First-principles data

Formula & Symmetry & Method & Result \\
\hline
LaZrCu$_{2}$Sb$_{2}$ & #164 & HSE06 & lowest zone-centre optic mode frequency (negative when imaginary) 75.14 cm-1 \\
Na$_{4}$GaI$_{5}$ & #87 & PBEsol & lowest zone-centre optic mode frequency (negative when imaginary) 32.05 cm-1; average electronic part of the relative permittivity 4.356; long-wavelength refractive index n$_{∞}$ averaged over polarisation directions 2.087; signed birefringence (n$_{ε}$ − n$_{ω}$) 0.129 \\